{"compound": "ZrBiAgS4(011) surface", "space_group": "Imma, #74", "system": "a half layer of Bi termination above Ag, from the bulk band edges", "method": "HSE06", "surface ionization energy [eV]": 5.30}
{"compound": "CuLa4LiO8(131) surface", "space_group": "Cmmm, #65", "system": "a half layer of O termination above 2 La, from the bulk band edges", "method": "HSE06", "surface ionization energy [eV]": 6.59}